DFT results

1. amorphous Ge40Se60: r2SCAN with HSE06's shift (remark: a learned potential made the glass; this method failed a lab check: Tauc gap, between like materials) calculated Tauc optical gap 1.294 eV
2. BaGa$_{7}$ in C2/m, #12: r2SCAN meta-GGA volume 21.7 Å³/atom
3. CsZr4N5 in Cmmm: r2SCAN+rVV10 shear modulus μ 75 GPa, Young's modulus of elasticity 196 GPa
4. Ag2BeSiS4 in I-4, interstitial H, in the growth that favours it most: r2SCAN with HSE06 band edges charge-state +1 formation energy (E$_{F}$ at the VB maximum) 0.30 eV, charge-state 0 formation energy (E$_{F}$ at the VB maximum) 2.71 eV, charge-state -1 formation energy (E$_{F}$ at the VB maximum) 3.94 eV
5. ZrNb$_{5}$N$_{6}$ in P$\bar{6}$m2, #187: DFT-LDA (remark: doubtful: it includes the strain energy of another functional's geometry) ΔH$_{f}$ -1.85 eV per atom
6. ScAu$_{2}$Zn$_{2}$Ga$_{2}$ in R$\bar{3}$m, #166: r2SCAN meta-GGA ΔH$_{f}$ -0.42 eV per atom
7. MnFe$_{6}$Ge$_{6}$ in P6/mmm, #191: r2SCAN meta-GGA reflectance at 450 nm 49 %, reflectance at 550 nm 51 %, reflectance at 633 nm 54 %, reflectance at 650 nm 55 %
8. Zn(BF4)2 in C2/c: r2SCAN and r2SCAN+rVV10 clamped-ion dielectric permittivity ε(∞) 1.91, lattice contribution to the static dielectric constant 1.91, refractive index 1.38, Δn 0.044, sub-bandgap reflectance 0.026, electronic polarizability 6.95 Å³ per formula unit
9. BaIrAl$_{2}$ in R3m, #160, 193Ir Mössbauer spectroscopy: r2SCAN meta-GGA δ$_{IS}$ (Ir, rel. to Ir metal) 1.03 mm/s
10. Nb$_{8}$Au in I4/mmm, #139, ε$_{biax}$ = +2% in the (001) plane, all other strains zero: OFR2 D(E) averaged from about 0.2 eV below to about 0.2 eV above E$_{F}$ 0.952 states/eV per atom
11. (110) Cs$_{3}$AgCu$_{2}$Te$_{2}$S surface in Cmcm, #63: r2SCAN meta-GGA γ$_{surf}$ 0.19 J m⁻²
12. Mg$_{4}$Zn$_{2}$Ga$_{5}$ in P2/m, #10: r2SCAN meta-GGA average partial charge on magnesium by Bader partitioning 1.55 e, average partial charge on zinc by Bader partitioning -0.85 e, average partial charge on gallium by Bader partitioning -0.90 e